Calculated properties

In3B3N4P2 (Amm2, #38)
functional: LDA
density of states N(E) averaged over approximately E_F ± 0.4 eV: 0.179 states/eV per atom

sodium ferrate(IV) (Na4FeO4) (P-1, #2), (001) slab, Na-terminated, with O beneath
functional: r²SCAN+U
mean of the two principal surface stresses (tension positive): 0.3 N/m

NiCu4Al2 (Cm), (010) surface, 3.6 Å film
functional: HSE06
calculated energy band gap: 0.00 eV

non-crystalline HfO2–Al2O3–Ta2O5 (73.4 mol% HfO2, 15.8 mol% Al2O3, 10.8 mol% Ta2O5)
functional: r²SCAN+rVV10
remark: a learned potential made the glass
constant-volume specific heat (harmonic approximation, 500 K): 0.375 J g⁻¹ K⁻¹
constant-volume specific heat (harmonic approximation, 600 K): 0.390 J g⁻¹ K⁻¹

Ba2SrCaO4 (P2/m, #10)
functional: r2SCAN
shear modulus μ: 47.1 GPa
Young's modulus: 120 GPa
Poisson's ratio (μ): 0.27
theoretical density: 5.30 g/cm3
inverse volume compressibility: 86.0 GPa
universal anisotropic index: 0.04

HfRhPtIn (I-4m2, #119), (100) slab, film thickness 4.2 Å
functional: r2SCAN
E_surf: 1.63 J/m²

AgCrTe2 (R-3m), (11-20) surface, 3.9 Å film
functional: r2SCAN
remark: doubtful
density of states N(E) averaged over approximately E_F ± 0.2 eV: 0.328 states/eV per atom

Y3MnO7 (C2221)
functional: r²SCAN+U
hole effective density of states (Nv) at 300 K: 1.5e+20 cm⁻³
energy separation to the next valence band of the same spin: 0.00 eV
ΔE to VB top of opposite spin: 0.05 eV

VMoB2 (Amm2, #38)
functional: r2SCAN
elastic constant C11: 614 GPa
elastic constant C12: 168 GPa
elastic constant C13: 155 GPa
elastic constant C22: 542 GPa
elastic constant C23: 183 GPa
elastic constant C33: 602 GPa

Ti2Co2Al (P4/mbm, #127), (100) slab, film thickness 10.1 Å
functional: r2SCAN
density of states N(E) averaged over approximately E_F ± 0.2 eV: 0.664 states/eV per atom

CaNb3O8 (Cm, #8)
functional: r2SCAN
plasma frequency: 0.44 eV
root-mean-square Fermi velocity: 1.22 ×10⁵ m/s
electrical resistivity times electron MFP: 348 ×10⁻¹⁶ Ω m²
smallest principal plasma frequency: 0.10 eV
ħω_p (max): 0.73 eV
ρλ along the most favorable axis: 135 ×10⁻¹⁶ Ω m²

Rb2NaLiZn2Se4 (C222, #21)
functional: optB88-vdW
calculated lowest direct bandgap: 1.458 eV

Tl2ZrSe3 (P21/m, #11)
functional: r²SCAN+rVV10 shifted to the HSE06 gap
calculated excess of the optical onset over the energy gap: 0.49 eV
lowest photon energy with direct absorption coefficient α_dir ≥ 10 μm⁻¹: 2.07 eV
linear absorption coefficient (direct transitions, 589 nm): 13 per μm
photovoltaic efficiency limit of a 0.5 μm film from direct optical transitions: 19.2 %

Ga3BP4 (Pmm2, #25)
functional: PBEsol
remark: doubtful
average high-frequency dielectric constant: 11.02
long-wavelength refractive index n_∞ averaged over polarisation directions: 3.319

Cr3CoRh4 (I4/mmm, #139)
functional: r2SCAN
remark: metallic, and in good metals electrons carry most of the heat
B/G ratio: 1.65
speed of sound (longitudinal): 5.98 km s⁻¹
transverse wave speed c_T: 3.46 km s⁻¹
average speed of sound: 3.84 km s⁻¹
θ_D: 484 K
minimum lattice thermal conductivity: 1.3 W m-1 K-1

Rh4SnSb3 (Pm)
functional: r2SCAN
plasma frequency: 3.11 eV
root-mean-square Fermi velocity: 4.00 ×10⁵ m/s
electrical resistivity times electron MFP: 24.3 ×10⁻¹⁶ Ω m²
smallest principal plasma frequency: 2.60 eV
ħω_p (max): 3.89 eV
ρλ along the most favorable axis: 17.6 ×10⁻¹⁶ Ω m²